DFT results

Crystal & Symmetry & Method & Electron-phonon coupling λ with 0.05 holes per atom in r2SCAN & Logarithmic mean energy of the phonons that couple with 0.05 holes per atom in r2SCAN [meV] & Superconducting temperature by anisotropic theory with 0.05 holes per atom in r2SCAN [K] & Superconducting temperature with 0.05 holes per atom in r2SCAN [K] \\
\hline
tetragonal Hg$_2$PbSiP$_4$ & I$\bar{4}$ & DFT (r2SCAN) & 0.353 & 13.2 & 0.2 & 0.2 \\